DFT results

Crystal & Symmetry & System & experimental value & Method & Remark & Result \\
\hline
Zr6IrPd & I4/mmm & - & - & PBEsol & - & ΔEf -0.42 eV/atom \\
Bi3O4Br & P4/mmm & - & - & HSE06 & - & theoretical band gap 2.07 eV \\
monoclinic Co₂Pd₂Pt₃ & No. 12 & - & - & r2SCAN & - & d ln M/d ln V 0.11; bulk modulus (K) 215 GPa \\
KPO3 & P21/c & C on O's site, site 4e at 0.16 0.04 0.14 & - & r2SCAN with HSE06 band edges & - & emission linewidth at room temperature for electron capture by the 0 charge state 0.93 eV \\
tetragonal Gd₂Zr₂O₅Se₂ & No. 139 & - & - & r2SCAN & - & E(VB) − E(VB−1) in the spin channel of the valence-band maximum 0.00 eV \\
monoclinic CaMg(PO₄)F & No. 15 & n-type carriers & - & HSE06 + spin-orbit coupling & - & maximum PF/τ at room temperature 2.9 ×10¹⁰ W/(m K² s); maximum PF/τ at 600 K 8.3 ×10¹⁰ W/(m K² s); maximum PF/τ at 900 K 15 ×10¹⁰ W/(m K² s) \\
orthorhombic SiSe₂ & - & point defect Al_Si & - & r2SCAN+rVV10 with HSE06 band edges & further charges may be stable & N_unpaired (q = 0) 1; N_unpaired (q = -1) 0.00 \\
(01-12) rhombohedral CaMn(BO₃)₂ surface & No. 148 & outermost layer half a plane of O, subsurface B, O, half a plane of O and CaMn, from the bulk band edges & - & HSE06 & - & surface ionisation energy 8.63 eV \\
β-AgVO₃ & No. 8 & - & - & r2SCAN & - & cv at 298 K 0.467 J/(g K) \\
K2UI8 & C2/m & - & - & r2SCAN+rVV10 & - & energy above the ground-state hull 68 meV per atom; cohesive energy of the solid 2.84 eV/atom; crystal density 4.15 g/cm³; E_form (SOC) -1.059 eV/atom \\
ulexite (NaCaB₅O₆(OH)₆·5H₂O) & - & - & - & B3LYP & - & theoretical minimum direct band gap 7.07 eV \\
film of orthorhombic Ru₅Si₃(110) on cubic SrHg(110) & - & - & - & r2SCAN+rVV10 & - & W_sep 2.72 J m⁻²; minimum distance across the interface d_min 2.76 Å; junction contact potential 1.92 eV \\
amorphous O-Zr-Si (16.7 at.% Zr and 16.7 at.% Si, balance O) & - & point defect Oᵢ, site-averaged & - & HSE06 & this method failed its lab check; a learned potential made the glass & (1+/0) defect level above the top of the valence band 1.30 eV; (1+/0) defect level below the bottom of the conduction band 4.26 eV; (0/1−) defect level above the top of the valence band 2.75 eV; (0/1−) defect level below the bottom of the conduction band 2.82 eV; (1−/2−) defect level above the top of the valence band 1.55 eV; (1−/2−) defect level below the bottom of the conduction band 4.01 eV \\
zinc-blende InP & No. 216 & n-type carriers & - & r2SCAN + spin-orbit coupling & - & Seebeck coefficient at 600 K and a carrier concentration of 1e+18 cm⁻³ -272 μV K⁻¹; Seebeck coefficient at 600 K and a carrier concentration of 1e+19 cm⁻³ -111 μV K⁻¹ \\
tetragonal GdFe₂Ge₂ & No. 139 & - & - & r2SCAN & - & Drude plasma energy ħΩ_p 3.96 eV; Fermi velocity vF (rms) 5.57 ×10⁵ m/s; ρ0λ product 19.4 ×10⁻¹⁶ Ω m²; min. plasma freq. 3.73 eV; maximum plasma energy ħω_p 4.38 eV; ρλ product along the best axis 18.4 ×10⁻¹⁶ Ω m² \\
LN-type ZnTiO₃ & - & (0001) in-plane biaxial strain of +3%, no out-of-plane cell relaxation & unstrained ZnTiO3 (R-3): band gap = 3.06 eV & HLE17 & - & theoretical band gap 3.02 eV \\
TaBe12 & I4/mmm & - & - & r2SCAN & - & 5d-projected local density of states at the Fermi level per eV per tantalum atom 0.91 \\
trigonal Hf₂TiS₂Se₄ & No. 164 & point defect Ti_Hf⁰, vs. pure elements, 36 atoms/cell & - & rVV10 & - & formation energy E_f 0.54 eV \\
monoclinic Ga₃AsS₃ & No. 8 & n-type carriers & - & HSE06 + spin-orbit coupling & - & maximum S²σ/τ at room temperature for abs(S) ≥ 100 μV/K 2.2 ×10¹⁰ W/(m K² s); maximum S²σ/τ at 600 K for abs(S) ≥ 100 μV/K 13 ×10¹⁰ W/(m K² s); maximum S²σ/τ at 900 K for abs(S) ≥ 100 μV/K 31 ×10¹⁰ W/(m K² s) \\
monoclinic Nb₃VRu & No. 12 & - & - & r2SCAN & - & spectral reflectance R(λ) at 450 nm 59 %; spectral reflectance R(λ) at 550 nm 62 %; spectral reflectance R(λ) at 633 nm 65 %; spectral reflectance R(λ) at 650 nm 65 % \\
ScIrPdSn & F-43m & - & - & r2SCAN & - & ΔEf -0.78 eV/atom \\
Bi2O3 & Iba2 & - & Bi2O3 (P21/c): formation enthalpy = -577 kJ/mol, or -1.196 eV/atom (298 K) & HSE06 & - & ΔEf -1.10 eV/atom \\
tetragonal PtZnGe₄N₄ & No. 132 & - & - & r2SCAN+rVV10 & doubtful: it relaxed to a cell whose proportions differ from the given one's by over 8% & effective mass of electrons 0.70 mₑ \\
tetragonal SrCa₂Ag₂ & No. 139 & - & - & r2SCAN & - & Im ε_inter at ħω = 0.5 eV 54; Im ε_inter at ħω = 0.75 eV 40; Im ε_inter at ħω = 1 eV 33; Im ε_inter at ħω = 1.25 eV 25; Im ε_inter at ħω = 1.5 eV 18; Im ε_inter at ħω = 2 eV 5.9 \\